Simulation summary

Task: estimate the BEEF-vdW result for Cl1 F6 Na1 (space group R-3m, no. 166).
Answer: conventional cell volume (hexagonal axes, Z = 3) 362.4 Å³ and volume per atom 15.10 Å³

Q: What does r2SCAN give for As2 In3 Sb1 (space group Imm2, no. 44)?
A: The volume of the conventional unit cell is 367.6 Å³ and the number of atoms in the cell is 12.

Task: estimate the MS1 result for Mg1 Sn3 (space group P4/mmm, no. 123).
Answer: conventional cell volume 100.0 Å³ and number of atoms in the cell 4

Q: What does HSE06 give for Li2 Si1 Te4 Zn1 (space group I-42m, no. 121)?
A: The unit cell volume (16 atoms) is 462.3 Å³ and the volume per atom is 28.89 Å³.

Task: estimate the r2SCAN result for Mo2RuNi (space group Cmmm).
Answer: cell volume V 110.4 Å³ and number of atoms in the cell 8

Task: estimate the r²SCAN-L result for ordered Sr0.5Ca0.5PbTe0.5Se0.5S (space group Pm, no. 6).
Answer: volume of the unit cell (8 atoms) 232.8 Å³

Q: What does r²SCAN+U give for Co1 Cs1 Fe1 O4 (space group I-4, no. 82)?
A: The unit cell volume is 277.8 Å³ and the number of atoms in the cell is 14.

Task: estimate the PET-MAD-S 1.6 (machine-learned potential) result for N1 O3 Sr2 Ta1 (space group Immm, no. 71).
Answer: volume of the conventional unit cell (Z = 2) 205.9 Å³

Q: What does HSE06 give for Li2Cu4TaVS8 (space group P-42m)?
A: The cell volume V is 366.1 Å³ and the number of atoms in the cell is 16.

Task: estimate the SevenNet-l3i5 (machine-learned potential) result for Föppl-structure lithium peroxide.
Answer: volume of the conventional unit cell 67.54 Å³ and number of atoms in the cell 8

Task: estimate the HSE06 result for Nb5 Ta4 W1 (space group Amm2, no. 38).
Answer: conventional cell volume (Z = 2) 354.1 Å³ and volume per atom 17.70 Å³

Q: What does r²SCAN+rVV10 give for Pt1 W2 (space group Fm-3m, no. 225)?
A: The unit cell volume is 220.5 Å³, the number of atoms in the cell is 12 and the volume per atom is 18.37 Å³.

Task: estimate the r²SCAN+U result for chromium niobate (CrNbO4) (space group I41md, no. 109).
Answer: conventional cell volume (Z = 4) 261.6 Å³

Q: What does PBEsol give for Hf1 Sc1 Zr2 (space group P4/mmm, no. 123)?
A: The unit cell volume is 88.41 Å³ and the number of formula units Z is 1.

Q: What does r2SCAN give for Al1 C3 Mo2 Nb2 (space group P63/mmc, no. 194)?
A: The cell volume is 199.5 Å³, the number of atoms in the cell is 16 and the volume per atom is 12.47 Å³.

Q: What does HSE06 give for At2 Cs2 Na2 O1 (space group I4/mmm, no. 139)?
A: The unit cell volume (14 atoms) is 528.5 Å³.